We ran DFT (r2SCAN) on Ga₂Sc (Imma, no. 74) and found that its bulk modulus is 90 GPa. We ran rVV10 on a sheet of Te2As2S (two layers, parallel, Te over As) and found that its binding energy of the two layers is 0.405 J/m². When Ni₈Ge₂P (Immm, no. 71) is calculated with DFT (r2SCAN), the states at the Fermi level per eV per atom of its element (Ni 3d) is 0.57, the states at the Fermi level per eV per atom of its element (Ge 4s) is 0.028, the states at the Fermi level per eV per atom of its element (Ge 4p) is 0.28 and the states at the Fermi level per eV per atom of its element (P 3p) is 0.26. When FeW₃V₄ (P4/mmm, no. 123) is calculated with DFT (r2SCAN), the states at the Fermi level per eV per atom of its element (V 3d) is 0.47, the states at the Fermi level per eV per atom of its element (W 5d) is 0.34 and the states at the Fermi level per eV per atom of its element (Fe 3d) is 0.29. We ran r2SCAN+U and PBEsol+U on Ba3TiMo2O9 (C2) and found that its largest shear thickness coupling k2 is 2.5 %, its largest clamped film e31f is 0.51 C/m² and its largest harvesting figure is 0.88 GPa. We ran DFT (r2SCAN) on Mg₂GeSiP₄ (I-4, no. 82) and found that its density is 2.65 g/cm³, its energy above competing phases is 2 meV/atom and its cohesive energy is 3.66 eV/atom. When a substitutional Li impurity at the Zn site (Li_Zn) in ZnMg₂S₃ (Cc, no. 9) is calculated with r2SCAN with HSE06 band edges (remark: further charges may be stable), the zero phonon line (electron capture at charge 0) is 3.09 eV, the relaxation energy (electron capture at charge 0) is 0.67 eV, the mean phonon energy (electron capture at charge 0) is 33 meV, the lower bound on the Huang Rhys factor (electron capture at charge 0) is 20.4, the classical barrier to nonradiative capture (electron capture at charge 0) is 2.16 eV and the emission peak if radiative (electron capture at charge 0) is 2.41 eV. We ran DFT (r2SCAN) on SnIn₃Au₄ (I4/mmm, no. 139) and found that its density is 11.3 g/cm³. We ran mBEEF on CuSiO3 (Pmma) (-2.4% biaxial strain in the (001) plane) (remark: not the ground state) and found that its largest spin moment on one atom is 0.712 μB. We ran vdW-DF-cx on a (001)-oriented surface of MnBa₂O₄ (I4/mmm, no. 139) (13.1 Å thick film) (remark: not the ground state; doubtful: it includes the strain energy of another functional's geometry) and found that its surface energy is 0.55 J/m2. When a (110)-oriented surface of AgCaBa₄ (P4/mmm, no. 123) (8.7 Å thick film) is calculated with r2SCAN+SOC, the calculated band gap is 0.00 eV. We ran DFT (PBEsol) on a (100)-oriented surface of Y₂MgBaO₅ (Immm, no. 71) (7.5 Å thick film) and found that its surface ionization energy is 4.05 eV. When BeZnS₂ (Pmm2, no. 25) (bands: hse06, direction: fastest, kelvin: 300, field: 100, length: 50) is calculated with ensemble Monte Carlo (on r2SCAN's valleys corrected by HSE06), the electron mobility along the field by Monte Carlo is 250 cm²/(V s). When BaPtGa6 (P4/mmm) is calculated with DFT (r2SCAN), the states at Fermi level with spin-orbit coupling is 0.28 per eV per atom. When Sc2O2(SeO3) (P21/c) is calculated with DFT (r2SCAN), the static permittivity is 11.4. We ran r2SCAN+rVV10 on NaKTe (Pnma, no. 62) and found that its energy of formation is -1.21 eV/atom. When GaPd₂Gd (Pnma, no. 62) is calculated with DFT (r2SCAN), the shear modulus is 34.4 GPa, the Young's modulus is 93.7 GPa, the Poisson ratio is 0.36, the density is 9.88 g/cm³, the hydrostatic bulk modulus is 114 GPa and the universal anisotropy index is 0.45. When Ac2TcO6 (P21/c) is calculated with DFT (r2SCAN), the energy above hull is 39 meV/atom, the cohesive energy is 6.16 eV/atom, the density is 7.53 g/cm³ and the formation energy with spin-orbit coupling is -2.786 eV/atom. We ran DFT (r2SCAN) on Cu2MgSiSeS3 (Cm) (at 600 K) and found that its cubic forces at classical thermal displacements percent of harmonic is 29, its four phonon percent of heat carrying phonons scattering is 22 and its tunnelling percent of conductivity is 9. When Al₁₀Ir₂Sr (Cmcm, no. 63) is calculated with DFT (r2SCAN), the permittivity at 633 nm (ε1) is 7.6 and the permittivity at 633 nm (ε2) is 36. We ran HSE06 + spin-orbit coupling on GaZnCuSe₃ (Cm, no. 8) and found that its undoped Seebeck coefficient (600 K) is -593 μV/K and its undoped Seebeck coefficient (900 K) is -395 μV/K. We ran DFT (r2SCAN) on Au₄Ca₅Ge (P4/mmm, no. 123) and found that its bulk modulus is 55 GPa. We ran hybrid DFT (HSE06) on Cs₃OI (P6₃/mmc, no. 194) and found that its calculated least direct gap is 2.94 eV. We ran r2SCAN shifted to the HSE06 gap + spin-orbit coupling on C₄H₁₄Br₄N₂Pb (P-1, no. 2) and found that its calculated onset above band gap is 0.00 eV, its onset of direct absorption at 10 per μm is 3.43 eV, its direct absorption at 589 nm is 0.00 per μm and its efficiency of an ideal solar cell 0.5 μm thick by direct absorption is 12.4 %.